ZrFe<sub>6</sub>Sn<sub>6</sub> [P6/mmm]; r²SCAN; solar absorptance at zero transmittance: 45 %; visible light transmittance of a 10 nm film: 19 %; spectral extent of optical hyperbolicity: 0.00 eV; average interband contribution to Im(ε) in the 800–2500 nm range: 40
Sb<sub>4</sub>Te<sub>2</sub>S [R-3m]; r²SCAN+rVV10; solar absorptance at zero transmittance: 42 %; visible light transmittance of a 10 nm film: 9 %; spectral extent of optical hyperbolicity: 0.00 eV; average interband contribution to Im(ε) in the 800–2500 nm range: 20